{"formula": "trigonal Al₉CuMoW", "sg": "P312, No. 149", "xc": "MACE-MPA-0 (machine-learned potential)", "volume of the unit cell [Å³]": 178.1, "number of formula units Z": 1}
{"formula": "orthorhombic La₃NbO₇", "sg": "Cmcm, No. 63", "xc": "hybrid DFT (HSE06)", "cell volume (44 atoms) [Å³]": 653.8}
{"formula": "tetragonal BaBiSb₂", "sg": "P4/mmm, No. 123", "xc": "r2SCAN+rVV10", "volume of the conventional unit cell [Å³]": 125.6, "number of atoms in the cell": 4}
{"formula": "orthorhombic KNb₁₃O₃₃", "sg": "Pmmm, No. 47", "xc": "DFT (r2SCAN)", "unit-cell volume [Å³]": 711.1, "number of formula units Z": 1}
{"formula": "orthorhombic B₄Co₂Ta", "sg": "Immm, No. 71", "xc": "optB88-vdW", "unit cell volume (Z = 2) [Å³]": 119.4}
{"formula": "YSc2Zn9", "sg": "R-3m", "xc": "DFT (r2SCAN)", "volume of the conventional unit cell (hexagonal axes, Z = 3) [Å³]": 595.4}
{"formula": "trigonal HfSiTa", "sg": "P3₂12, No. 153", "xc": "DFT-PBEsol", "unit cell volume (9 atoms) [Å³]": 155.6}
{"formula": "CrMnTe2", "sg": "P-3m1", "xc": "DFT-PBE", "cell volume (Z = 1) [Å³]": 90.42}
{"formula": "monoclinic InN₄NaWZn", "sg": "Pc, No. 7", "xc": "hybrid DFT (HSE06)", "unit cell volume [Å³]": 226.2, "number of formula units Z": 2}
{"formula": "ScTi3O6", "sg": "C2/c", "xc": "r2SCAN+U", "volume of the conventional unit cell [Å³]": 451.6, "number of atoms in the cell": 40, "volume per atom [Å³]": 11.29}
{"formula": "Laves phase Bi₂Cs", "sg": "Fd-3m, No. 227", "xc": "revPBE+D3", "cell volume V [Å³]": 901.2, "number of atoms in the cell": 24, "volume per atom [Å³]": 37.55}
{"formula": "orthorhombic Au₃Ba₄In", "sg": "Pmm2, No. 25", "xc": "DFT (r2SCAN)", "volume of the conventional unit cell (Z = 1) [Å³]": 283.5}
{"formula": "tetragonal O₄SbSn", "sg": "I-4m2, No. 119", "xc": "MACE-MPA-0 (machine-learned potential)", "cell volume V [Å³]": 179.1, "number of atoms in the cell": 12}
{"formula": "fcc argon", "sg": "Fm-3m, No. 225", "xc": "rVV10", "unit cell volume (4 atoms) [Å³]": 136.4}
{"formula": "Zn3Cd5Hg2Se2Te8", "sg": "Pm", "xc": "Stillinger-Weber (force field)", "unit cell volume [Å³]": 616.9, "number of formula units Z": 1, "volume per atom [Å³]": 30.84}
{"formula": "tetragonal Al₃Cu₂Ru", "sg": "P4/mmm, No. 123", "xc": "DFT (r2SCAN)", "volume of the conventional unit cell [Å³]": 78.49, "number of formula units Z": 1}